Simulation summary

Crystal	Symmetry	Case	Theory	Remark	Result
Nb4InSiC2	P-6m2	-	r2SCAN meta-GGA	-	real part of the dielectric function at 633 nm 8.4; imaginary relative permittivity (2nk) at 633 nm 22
EuHCl	P4/nmm	-	r2SCAN meta-GGA	-	rms displacement of Eu along c at 298 K 0.103 angstrom; rms vibrational amplitude of europium in a direction perpendicular to c at 298 K 0.089 angstrom; rms displacement of H along c at 298 K 0.153 angstrom; rms vibrational amplitude of hydrogen in a direction perpendicular to c at 298 K 0.154 angstrom; rms displacement of Cl along c at 298 K 0.111 angstrom; rms vibrational amplitude of chlorine in a direction perpendicular to c at 298 K 0.105 angstrom
Na4SnS4	P-421c	at 300 K	r2SCAN meta-GGA	-	median mean free path of heat carriers 11 nm; median group velocity of heat-carrying phonons 2.0 km/s; median τ$_{ph}$ (heat carriers) 4.7 ps
Li4AgU3S8	R-3m	-	r2SCAN meta-GGA	-	site-projected magnetic moment of U 2.13 μB
SbP$_{5}$O$_{14}$	No. 62	O vacancy defect, crystallographic site 8d, x/a = 0.12, y/b = 0.5, z/c = 0.68	HSE06 hybrid DFT	further charges may be stable	transition level ε(0/+2) measured from the VBM 3.07 eV; transition level ε(0/+2) measured down from the CBM 3.25 eV; transition level ε(-2/0) measured from the VBM 3.95 eV; transition level ε(-2/0) measured down from the CBM 2.38 eV
Nb$_{2}$SrBa$_{3}$O$_{9}$	No. 176	-	r2SCAN meta-GGA	-	rate of change of the band gap with pressure -5.4 meV/GPa; theoretical dE_g/d ln V 0.47 eV; theoretical slope of the minimum direct gap vs. ln(V/V$_{0}$) 0.19 eV; modulus of hydrostatic compression 87.2 GPa
CuBe2AlO4	P-3m1	-	r2SCAN meta-GGA	-	net spin moment 0.0 μB per atom
Cd$_{4}$MgS$_{5}$	No. 82	neutral Cd vacancy defect, Cd-rich	r2SCAN+rVV10	-	total moment difference (final − initial) 0.0 μB